Task: estimate the r²SCAN result for CsRb3Au4O4 (Imm2).
Answer: unit cell volume 597.1 Å³ and number of formula units Z 2

Task: estimate the r²SCAN result for hexagonal YMg (P-6m2, no. 187).
Answer: unit cell volume 172.1 Å³ and number of atoms in the cell 6

Task: estimate the r²SCAN+rVV10 result for rhombohedral SnTi<sub>2</sub>GeO<sub>6</sub> (R3, no. 146).
Answer: unit cell volume (hexagonal axes) 433.2 Å³, number of formula units Z 3 and volume per atom 14.44 Å³

Q: What does r²SCAN+rVV10 give for luzonite Ga3AlAs4 (P-43m)?
A: The unit cell volume is 180.5 Å³, the number of atoms in the cell is 8 and the volume per atom is 22.56 Å³.